Computed values

formula & symmetry & system & theory & result \\
\hline
α-VO(TeO3) & P21/c & at 600 K & r²SCAN+U & a-axis phonon thermal conductivity κph 4.1 W m-1 K-1; lattice thermal conductivity along [010] 3.4 W m-1 K-1; phonon thermal conductivity parallel to c 4.0 W m-1 K-1 \\
Y6RhO12 & R-3, No. 148 & 600 K & DFT-r2SCAN & phonon thermal conductivity 2.3 W m-1 K-1; lattice thermal conductivity κ_pure of isotopically pure material 2.3 W m-1 K-1; lattice thermal conductivity at a grain size of 100 nm 2.0 W m-1 K-1; phonon thermal diffusivity Dph 0.81 mm²/s; CV per unit volume 2.90 MJ/(m³ K); mode-heat-capacity-weighted average anharmonic linewidth as a percentage of frequency 5.6 \\
La6RhO12 & R-3, No. 148 & 600 K & DFT-r2SCAN & phonon thermal conductivity 2.1 W m-1 K-1; lattice thermal conductivity κ_pure of isotopically pure material 2.1 W m-1 K-1; lattice thermal conductivity at a grain size of 100 nm 1.7 W m-1 K-1; phonon thermal diffusivity Dph 0.83 mm²/s; CV per unit volume 2.48 MJ/(m³ K); mode-heat-capacity-weighted average anharmonic linewidth as a percentage of frequency 6.3 \\
SbO(AsO4) & P2_12_12_1, No. 19 & 600 K & DFT-r2SCAN & phonon thermal conductivity 2.8 W m-1 K-1; lattice thermal conductivity κ_pure of isotopically pure material 2.9 W m-1 K-1; lattice thermal conductivity at a grain size of 100 nm 2.2 W m-1 K-1; phonon thermal diffusivity Dph 1.1 mm²/s; CV per unit volume 2.60 MJ/(m³ K); mode-heat-capacity-weighted average anharmonic linewidth as a percentage of frequency 3.0 \\
ScInS3 & Cmc2_1, No. 36 & 300 K & r²SCAN+rVV10 & a-axis phonon thermal conductivity κph 7.9 W m-1 K-1; lattice thermal conductivity along [010] 1.4 W m-1 K-1; phonon thermal conductivity parallel to c 6.0 W m-1 K-1 \\
La2Zr2O7 & C2/m & at 600 K & DFT-r2SCAN & a-axis phonon thermal conductivity κph 2.9 W m-1 K-1; lattice thermal conductivity along [010] 2.3 W m-1 K-1; phonon thermal conductivity parallel to c 2.6 W m-1 K-1 \\
Ba2CoGe2O7 & P-421m & at 600 K & r²SCAN+U & phonon thermal conductivity 1.3 W m-1 K-1; lattice thermal conductivity κ_pure of isotopically pure material 1.3 W m-1 K-1; lattice thermal conductivity at a grain size of 100 nm 1.1 W m-1 K-1; phonon thermal diffusivity Dph 0.54 mm²/s; CV per unit volume 2.35 MJ/(m³ K); mode-heat-capacity-weighted average anharmonic linewidth as a percentage of frequency 7.1 \\
Tl2SnO3 & Pnma, No. 62 & 300 K & DFT-r2SCAN & phonon thermal conductivity 1.5 W m-1 K-1; lattice thermal conductivity κ_pure of isotopically pure material 1.5 W m-1 K-1; lattice thermal conductivity at a grain size of 100 nm 1.3 W m-1 K-1; phonon thermal diffusivity Dph 0.72 mm²/s; CV per unit volume 2.03 MJ/(m³ K); mode-heat-capacity-weighted average anharmonic linewidth as a percentage of frequency 5.2 \\
NbP2S6 & P1, No. 1 & 300 K & r²SCAN+rVV10 & a-axis phonon thermal conductivity κph 5.2 W m-1 K-1; lattice thermal conductivity along [010] 5.2 W m-1 K-1; phonon thermal conductivity parallel to c 2.2 W m-1 K-1 \\
MgCdZn2S4 & I-42m, No. 121 & 300 K & DFT-r2SCAN & phonon thermal conductivity 11 W m-1 K-1; lattice thermal conductivity κ_pure of isotopically pure material 11 W m-1 K-1; lattice thermal conductivity at a grain size of 100 nm 4.2 W m-1 K-1; phonon thermal diffusivity Dph 6.4 mm²/s; CV per unit volume 1.72 MJ/(m³ K); mode-heat-capacity-weighted average anharmonic linewidth as a percentage of frequency 1.3 \\
La3ONS2 & C2/m & at 600 K & DFT-r2SCAN & a-axis phonon thermal conductivity κph 2.3 W m-1 K-1; lattice thermal conductivity along [010] 3.4 W m-1 K-1; phonon thermal conductivity parallel to c 1.6 W m-1 K-1 \\
MgFeSiO4 olivine & - & 600 K & r²SCAN+U & phonon thermal conductivity 3.6 W m-1 K-1; lattice thermal conductivity κ_pure of isotopically pure material 3.7 W m-1 K-1; lattice thermal conductivity at a grain size of 100 nm 3.2 W m-1 K-1; phonon thermal diffusivity Dph 1.1 mm²/s; CV per unit volume 3.45 MJ/(m³ K); mode-heat-capacity-weighted average anharmonic linewidth as a percentage of frequency 3.8 \\
ZnBeS2 & Pna2_1, No. 33 & 600 K & DFT-r2SCAN & a-axis phonon thermal conductivity κph 7.7 W m-1 K-1; lattice thermal conductivity along [010] 7.5 W m-1 K-1; phonon thermal conductivity parallel to c 8.3 W m-1 K-1 \\
CdSiAsP & Cc & at 600 K & DFT-r2SCAN & phonon thermal conductivity 4.4 W m-1 K-1; lattice thermal conductivity κ_pure of isotopically pure material 4.4 W m-1 K-1; lattice thermal conductivity at a grain size of 100 nm 1.9 W m-1 K-1; phonon thermal diffusivity Dph 2.5 mm²/s; CV per unit volume 1.78 MJ/(m³ K); mode-heat-capacity-weighted average anharmonic linewidth as a percentage of frequency 2.1 \\
MgNb4O10 & P1, No. 1 & 600 K & DFT-r2SCAN & phonon thermal conductivity 3.2 W m-1 K-1; lattice thermal conductivity κ_pure of isotopically pure material 3.2 W m-1 K-1; lattice thermal conductivity at a grain size of 100 nm 2.6 W m-1 K-1; phonon thermal diffusivity Dph 1.0 mm²/s; CV per unit volume 3.23 MJ/(m³ K); mode-heat-capacity-weighted average anharmonic linewidth as a percentage of frequency 3.8 \\
Sr6YRh(BO3)6 & R-3, No. 148 & 300 K & DFT-r2SCAN & phonon thermal conductivity 2.2 W m-1 K-1; lattice thermal conductivity κ_pure of isotopically pure material 2.2 W m-1 K-1; lattice thermal conductivity at a grain size of 100 nm 1.8 W m-1 K-1; phonon thermal diffusivity Dph 0.96 mm²/s; CV per unit volume 2.28 MJ/(m³ K); mode-heat-capacity-weighted average anharmonic linewidth as a percentage of frequency 2.4 \\